When the praseodymium nickel silicide PrNiSi (P4/nmm, no. 129) is calculated with r²SCAN, the net magnetization is 0.8 μB/atom. When LiMn2(PO4)2 (P21) is calculated with r²SCAN+U, the effective mass of electrons is 3.60 m₀. When AgIn12Bi6 (R-3) is calculated with r²SCAN+rVV10, the formation energy per atom is 0.1 eV per atom. When tetragonal BaMoO<sub>4</sub> ((001) biaxial strain, ε = -3%) is calculated with HSE, the a-axis lattice constant is 5.454 Å, the unit cell dimension c is 13.18 Å, the density ρ is 5.036 g cm⁻³, the nearest-neighbor distance averaged over all atoms is 1.917 Å, the shortest O–neighbor distance in the first coordination shell is 1.757 Å and the longest center-to-vertex distance in the O coordination polyhedron is 1.757 Å. Experiment gives unstrained BaMoO4 (scheelite, I41/a) a = 5.56, c = 12.76 Å and a density of 4.975 g/cm³.